First-principles data

monoclinic Ca2CuAs2 (C2/m, #12)
functional: r²SCAN
onset of interband transitions: 0.88 eV
total solar absorptance of an opaque surface: 61 %
T_vis of a 10 nm film: 29 %
width of the hyperbolic frequency range: 0.00 eV
avg. Im ε_inter for λ from 800 to 2500 nm: 2.3